crystal	symmetry	functional	result
trigonal CaAlOsO6	P-31c	DFT-r2SCAN	sizes of spin moments (with spin-orbit coupling, Os) 0.42 μB; net spin moment (with spin-orbit coupling) 0.91 μB per formula unit
monoclinic LiMn5I12	C2/m	r2SCAN+U+rVV10	sizes of spin moments (with spin-orbit coupling, Mn) 4.58 μB; net spin moment (with spin-orbit coupling) 24.08 μB per formula unit
orthorhombic Co3Pt2	Fdd2	DFT-r2SCAN	sizes of spin moments (with spin-orbit coupling, Co) 2.14 μB; sizes of spin moments (with spin-orbit coupling, Pt) 0.41 μB; net spin moment (with spin-orbit coupling) 6.85 μB per formula unit
monoclinic CmIrO4	P21/c	DFT-r2SCAN	sizes of spin moments (with spin-orbit coupling, Cm) 5.99 μB; sizes of spin moments (with spin-orbit coupling, Ir) 0.60 μB; net spin moment (with spin-orbit coupling) 5.13 μB per formula unit
tetragonal Ce2PbH2	I4/mmm	DFT-r2SCAN	sizes of spin moments (with spin-orbit coupling, Ce) 0.93 μB
RbCdUBr6	P-31c	r2SCAN+U	sizes of spin moments (with spin-orbit coupling, U) 2.68 μB; net spin moment (with spin-orbit coupling) 2.90 μB per formula unit
monoclinic Tl3Pu2Br8	C2/m	r2SCAN+rVV10	sizes of spin moments (with spin-orbit coupling, Pu) 4.99 μB; net spin moment (with spin-orbit coupling) 10.71 μB per formula unit
monoclinic HgTaI6	C2/m	r2SCAN+rVV10	sizes of spin moments (with spin-orbit coupling, Ta) 0.38 μB
tetragonal RaMnI4	I41/amd	r2SCAN+U+rVV10	sizes of spin moments (with spin-orbit coupling, Mn) 4.50 μB